InSb4Se7 (P-3m1) by r2SCAN+rVV10 => unit cell volume 320.6 Å³, number of formula units Z 1
SrMgPtGe2 (I-4m2) by HSE12 => unit cell volume (Z = 2) 203.6 Å³
GaAlAsSb (P3m1) by LDA => unit cell volume 100.2 Å³, number of formula units Z 1
Bi3(TeO6)(BO3) (P63) by r2SCAN => unit cell volume (Z = 2) 392.8 Å³
rhombohedral germanium(II) telluride by r2SCAN+rVV10 => unit cell volume (hexagonal axes) 163.3 Å³, number of formula units Z 3, volume per atom 27.21 Å³
CaRu2Ga3 (Cmcm) by PET-OMAD-S (machine-learned potential) => unit cell volume 425.7 Å³, number of formula units Z 4
Mo3Zn2N (P4132) by SevenNet-0+D3(BJ) (machine-learned potential) => unit cell volume (24 atoms) 306.8 Å³, volume per atom 12.78 Å³
In5N3P2 (R3m) by HISS => unit cell volume (hexagonal axes) 561.8 Å³, number of atoms in the cell 30
Fe2P-type dipalladium silicide by MACE-MPA-0 (a learned potential that was trained on PBE), at its own relaxed structure and not DFT's => unit cell volume 130.1 Å³, number of formula units Z 3, volume per atom 14.46 Å³
NaIBr2 (C2/m) by HSE06 => unit cell volume (8 atoms) 308.7 Å³
YZrBi (I4/mmm) by PET-OMAD-S (machine-learned potential) => unit cell volume 307.3 Å³, number of atoms in the cell 12
Ba2LuO3F (Pnma) by HSEsol => unit cell volume 490.6 Å³, number of atoms in the cell 28
POF (P1) by rVV10 => unit cell volume (Z = 2) 94.87 Å³
Cs3NiO4 (I-42m) by r2SCAN+U => unit cell volume (Z = 2) 384.6 Å³
Pt4Ni3Pd3Cu2 (I4/mmm) by PBEsol => unit cell volume 318.3 Å³, number of formula units Z 2
PtCu3 (Pmmm) by EAM (force field) (remark: doubtful: it relaxed to a cell whose proportions differ from the given one's by over 8%) => unit cell volume 47.59 Å³, number of formula units Z 1